Simulation summary

formula; symmetry; theory; result
Co₃Fe₃Ge₂; Pmmm; DFT-r2SCAN; "shear modulus 96.7 GPa; Young's modulus 249 GPa; Poisson ratio 0.29; density 8.75 g/cm³; hydrostatic bulk modulus 193 GPa; universal anisotropy index 0.75"
delta1-lithium zinc orthophosphate; -; DFT-r2SCAN; static permittivity 6